{"compound": "PoCl2", "space_group": "P4/mmm", "system": "started as Pmmm", "method": "PBEsol", "single-crystal elastic constant C44 [GPa]": -5.32, "energy per atom referenced to the P4/mmm structure [meV atom⁻¹]": 0.97}
{"compound": "Al7PSb6", "space_group": "I-4m2, tetragonal", "method": "PET-MAD-S 1.6+D3(BJ) (machine-learned potential)", "single-crystal elastic constant C44 [GPa]": 40.29, "ν_VRH": 0.269, "empirically estimated Vickers hardness [GPa]": 4.565, "polycrystalline longitudinal sound velocity [km s⁻¹]": 4.848, "polycrystalline transverse sound velocity [km s⁻¹]": 2.724, "elastic-constant Debye temperature TD [K]": 298.4}
{"compound": "USTe", "space_group": "P4/nmm, tetragonal", "method": "SevenNet-l3i5 (machine-learned potential)", "single-crystal elastic constant C44 [GPa]": 24.53, "max. Γ phonon freq. (computed cell) [cm^-1]": 279.8, "ν_VRH": 0.365, "polycrystalline longitudinal sound velocity [km s⁻¹]": 3.428, "polycrystalline transverse sound velocity [km s⁻¹]": 1.581, "elastic-constant Debye temperature TD [K]": 179.8}
{"compound": "ZrTi3N2S2", "space_group": "P3m1", "method": "SevenNet-0 (machine-learned potential)", "single-crystal elastic constant C44 [GPa]": 110.6, "ν_VRH": 0.296, "polycrystalline longitudinal sound velocity [km s⁻¹]": 7.372, "polycrystalline transverse sound velocity [km s⁻¹]": 3.969, "elastic-constant Debye temperature TD [K]": 565.1}
{"compound": "AgGa2SbTe2", "space_group": "I-4m2, tetragonal", "method": "SevenNet-0 (machine-learned potential)", "single-crystal elastic constant C44 [GPa]": 15.69, "ν_VRH": 0.347, "polycrystalline longitudinal sound velocity [km s⁻¹]": 3.158, "polycrystalline transverse sound velocity [km s⁻¹]": 1.528, "elastic-constant Debye temperature TD [K]": 162.3}
{"compound": "ZrCu2Si2", "space_group": "I4/mmm", "method": "SevenNet-0 (machine-learned potential)", "single-crystal elastic constant C44 [GPa]": 42.79, "ν_VRH": 0.363, "polycrystalline longitudinal sound velocity [km s⁻¹]": 5.474, "polycrystalline transverse sound velocity [km s⁻¹]": 2.539, "elastic-constant Debye temperature TD [K]": 348.8}
{"compound": "W2IrNi", "space_group": "P4/mmm, tetragonal", "method": "PET-OMAD-S (machine-learned potential)", "single-crystal elastic constant C44 [GPa]": 186.0, "ν_VRH": 0.295, "polycrystalline longitudinal sound velocity [km s⁻¹]": 5.107, "polycrystalline transverse sound velocity [km s⁻¹]": 2.752, "elastic-constant Debye temperature TD [K]": 380.5}
{"compound": "Rb2CuF5", "space_group": "P4/mmm, tetragonal", "method": "PBEsol", "remark": "not the ground state; doubtful", "single-crystal elastic constant C44 [GPa]": 13.70, "ν_VRH": 0.281, "polycrystalline longitudinal sound velocity [km s⁻¹]": 3.343, "polycrystalline transverse sound velocity [km s⁻¹]": 1.845, "elastic-constant Debye temperature TD [K]": 233.0}
{"compound": "ZnMn3Te4", "space_group": "R3m", "method": "SevenNet-0 (machine-learned potential)", "remark": "not the ground state", "single-crystal elastic constant C44 [GPa]": 5.99, "ν_VRH": 0.396, "polycrystalline longitudinal sound velocity [km s⁻¹]": 3.245, "polycrystalline transverse sound velocity [km s⁻¹]": 1.345, "elastic-constant Debye temperature TD [K]": 143.3}
{"compound": "BeCu2SiTe4", "space_group": "I-4, tetragonal", "method": "PET-OMat-S (machine-learned potential)", "single-crystal elastic constant C44 [GPa]": 38.91, "ν_VRH": 0.271, "polycrystalline longitudinal sound velocity [km s⁻¹]": 4.090, "polycrystalline transverse sound velocity [km s⁻¹]": 2.293, "elastic-constant Debye temperature TD [K]": 258.3}
{"compound": "SrMgLa2", "space_group": "Fm-3m", "method": "HSE06", "single-crystal elastic constant C44 [GPa]": 27.49, "ν_VRH": 0.261}
{"compound": "CoAg2Cu", "space_group": "P4/mmm, tetragonal", "method": "SevenNet-0 (machine-learned potential)", "single-crystal elastic constant C44 [GPa]": 29.24, "ν_VRH": 0.378, "polycrystalline longitudinal sound velocity [km s⁻¹]": 3.757, "polycrystalline transverse sound velocity [km s⁻¹]": 1.665, "elastic-constant Debye temperature TD [K]": 228.2}
{"compound": "ScAgSe2", "space_group": "P-421m, tetragonal", "method": "SevenNet-0 (machine-learned potential)", "single-crystal elastic constant C44 [GPa]": 20.97, "ν_VRH": 0.328, "polycrystalline longitudinal sound velocity [km s⁻¹]": 3.797, "polycrystalline transverse sound velocity [km s⁻¹]": 1.921, "elastic-constant Debye temperature TD [K]": 227.5}
{"compound": "Ti5Ta4Pt", "space_group": "P4/mmm", "method": "EAM (force field)", "single-crystal elastic constant C44 [GPa]": 85.35, "ν_VRH": 0.360, "polycrystalline longitudinal sound velocity [km s⁻¹]": 4.488, "polycrystalline transverse sound velocity [km s⁻¹]": 2.101, "elastic-constant Debye temperature TD [K]": 270.8}
{"compound": "Al8Ge", "space_group": "I4/mmm, tetragonal", "method": "PET-MAD-S 1.6 (machine-learned potential)", "single-crystal elastic constant C44 [GPa]": 29.00, "ν_VRH": 0.362, "polycrystalline longitudinal sound velocity [km s⁻¹]": 5.888, "polycrystalline transverse sound velocity [km s⁻¹]": 2.735, "elastic-constant Debye temperature TD [K]": 362.7}
{"compound": "LiHfRhPb", "space_group": "F-43m, cubic", "method": "BLYP", "single-crystal elastic constant C44 [GPa]": 52.50, "ν_VRH": 0.334, "polycrystalline longitudinal sound velocity [km s⁻¹]": 3.691, "polycrystalline transverse sound velocity [km s⁻¹]": 1.841, "elastic-constant Debye temperature TD [K]": 233.4}